Calculated properties

francium chloride FrCl3 (space group No. 62) / r²SCAN+rVV10 / CBM effective mass 19.00 mₑ
MgMn3(P2O7)2 (space group P21/c) / r²SCAN+U / CBM effective mass 0.55 mₑ
BaLaAuS3 (space group Pnma) / r²SCAN+rVV10 / CBM effective mass 1.10 mₑ
potassium lead sulfide K2Pb2S3 (space group No. 199) / r²SCAN+rVV10 / CBM effective mass 0.36 mₑ